| Compound | Space group | Method | Result |
|---|---|---|---|
| LiMgCl3 | R-3 | r2SCAN+rVV10 | unit cell volume (hexagonal axes) 592.2 Å³; number of formula units Z 6 |
| RbAgF4 | I4/mcm | r2SCAN | unit cell volume 437.8 Å³; number of formula units Z 4 |
| Ti6Co8Be15 | Fm-3m | r2SCAN | unit cell volume (Z = 4) 1203 Å³ |
| rock-salt SrO | Fm-3m | PBE | unit cell volume (Z = 4) 141.0 Å³ |
| B2 nickel monoaluminide | Pm-3m | WC | unit cell volume (2 atoms) 23.72 Å³; volume per atom 11.86 Å³ |
| D024 HfPd3 | P6_3/mmc | r2SCAN | unit cell volume 252.5 Å³; number of formula units Z 4 |
| Bi2O2IBr | Pmn2_1 | r2SCAN | unit cell volume 293.8 Å³; number of formula units Z 2; volume per atom 24.48 Å³ |
| Ta4MnNi | I422 | r2SCAN | unit cell volume (12 atoms) 189.8 Å³ |
| In4TaNb3O16 | C2 | MACE-MPA-0 (machine-learned potential) | unit cell volume 606.0 Å³; number of formula units Z 2 |
| Zr12ZnAl3 | Im-3m | r2SCAN | unit cell volume 666.2 Å³; number of formula units Z 2 |
| ScFe7O12 | Cm | PBE+U | unit cell volume 428.4 Å³; number of formula units Z 2; volume per atom 10.71 Å³ |
| Hg2STe | R3m | Stillinger-Weber (force field) | unit cell volume (hexagonal axes) 348.2 Å³; number of atoms in the cell 12 |
| CuGaSeTe | I2_12_12_1 | PET-OMat-S (machine-learned potential) | unit cell volume 405.8 Å³; number of atoms in the cell 16 |
| TcGa2Sn | Cmce | r2SCAN+rVV10 | unit cell volume (32 atoms) 635.8 Å³ |
| CdTi2C | R-3m | PET-OMAD-S (machine-learned potential) | unit cell volume (hexagonal axes, 12 atoms) 174.1 Å³; volume per atom 14.51 Å³ |
| FeB-type hafnium monosilicide | - | r2SCAN+D3 | unit cell volume (Z = 4) 133.5 Å³; volume per atom 16.69 Å³ |
| SrAl2SnO6 | I-42m | PBEsol | unit cell volume 206.4 Å³; number of formula units Z 2 |
| Cd4Cu4As3P | I4mm | HSE06 | unit cell volume 423.7 Å³; number of formula units Z 2 |
| Ti2Te | Pnma | r2SCAN | unit cell volume (36 atoms) 688.0 Å³ |
| BN (boron nitride) | P6_3mc | r2SCAN | unit cell volume (Z = 10) 117.6 Å³ |
| Hf5Si3N | P63/mcm | r2SCAN | unit cell volume (18 atoms) 290.7 Å³; volume per atom 16.15 Å³ |
| CaPtN | P4/mmm | r2SCAN+D3(BJ)-ATM+SOC | unit cell volume (3 atoms) 48.99 Å³; volume per atom 16.33 Å³ |
| NbTaTi2Si4 | Pmm2 | r2SCAN | unit cell volume 121.0 Å³; number of atoms in the cell 8; volume per atom 15.13 Å³ |
| BaSrNH | R3m | r2SCAN | unit cell volume (hexagonal axes) 261.1 Å³; number of atoms in the cell 12 |